Calculated properties

r²SCAN and r²SCAN+rVV10 run on Ba2GeAs2 (P2_1/c) finished: ω_LO,max = 284 1/cm
r²SCAN and HSE06 run on PtCu4O5 (P2/m) finished: ω_LO,max = 654 1/cm
r²SCAN run on HfSnO4 (I41md) finished: ω_LO,max = 733 1/cm
r²SCAN and HSE06 run on ReCsF6 (R-3) finished: ω_LO,max = 664 1/cm
r²SCAN run on Au2MgF8 (P2_1/c) finished: ω_LO,max = 660 1/cm
r²SCAN+U and HSE06 run on WScCa2O6 (P2_1/c) finished: ω_LO,max = 763 1/cm
r²SCAN run on Pt3Ta2Se8 (Pbam) finished: ω_LO,max = 262 1/cm
r²SCAN+rVV10 and PBEsol run on Ag3Gd2CsSe5 (Cmcm) finished: ω_LO,max = 189 1/cm
r²SCAN and r²SCAN+rVV10 run on SnBa2Te2S2 (P2_1/m) finished: ω_LO,max = 359 1/cm
r²SCAN run on V4Co5As5 (I-4) finished: ω_LO,max = 380 1/cm
r²SCAN run on Bi2P4O13 (C2/c) finished: ω_LO,max = 1262 1/cm
r²SCAN+U and HSE06 run on Ba2FeB2O6 (P-1) finished: ω_LO,max = 1348 1/cm